DFT results

We ran PBEsol on YZnSn2 (space group P4/nmm) and found that its unit cell volume (8 atoms) is 179.2 Å³ and its volume per atom is 22.40 Å³.

When TiSnS4 (space group Imma) is calculated with PBEsol, the unit cell volume is 507.6 Å³ and the number of formula units Z is 4.

We ran PET-OMat-S (machine-learned potential) on NiAs-type PtSn (space group P6_3/mmc) and found that its unit cell volume (Z = 2) is 83.20 Å³.

We ran r²SCAN on Sm2Mn2Fe15 (space group R-3m) and found that its unit cell volume (hexagonal axes, Z = 3) is 809.4 Å³ and its volume per atom is 14.20 Å³.

We ran PBE on TaN (space group P6_3mc) and found that its unit cell volume (Z = 2) is 52.62 Å³.

We ran r²SCAN on LiAgCoF6 (space group Pc) and found that its unit cell volume is 214.7 Å³ and its number of atoms in the cell is 18.

When Ti2CO (space group R-3m) is calculated with PBEsol, the unit cell volume (hexagonal axes, 12 atoms) is 117.3 Å³ and the volume per atom is 9.776 Å³.

When ZnCd3S4 (space group Cm) is calculated with PET-OMAD-S (machine-learned potential), the unit cell volume (16 atoms) is 372.4 Å³.

When Cs2RbSbBr6 (space group P2_1/c) is calculated with r2SCAN+rVV10, the unit cell volume (Z = 2) is 805.8 Å³.

When Ni3InBi (space group P-6m2) is calculated with LDA, the unit cell volume is 78.35 Å³, the number of formula units Z is 1 and the volume per atom is 15.67 Å³.

We ran LDA on In2GaAl2Sb5 (space group I-4m2) and found that its unit cell volume is 606.1 Å³ and its number of formula units Z is 2.

We ran r²SCAN on Ba2Cu6In (space group P-3m1) and found that its unit cell volume (Z = 1) is 183.8 Å³.